Calculated properties

| Compound | Symmetry | Theory | Result |
|---|---|---|---|
| V2S3 | R-3c | DFT-PBEsol | volume of the unit cell (hexagonal axes) 449.0 Å³; number of formula units Z 6 |
| Rb₂PdBr₃I | Amm2, orthorhombic | DFT (r2SCAN) | volume of the unit cell (Z = 2) 552.6 Å³ |
| tetragonal LaC2 | I4/mmm | DFT (r2SCAN) | volume of the unit cell 102.7 Å³; number of formula units Z 2; volume per atom 17.11 Å³ |
| KZn₄TlSb₄ | I222, orthorhombic | DFT (r2SCAN) | volume of the unit cell 581.4 Å³; number of formula units Z 2; volume per atom 29.07 Å³ |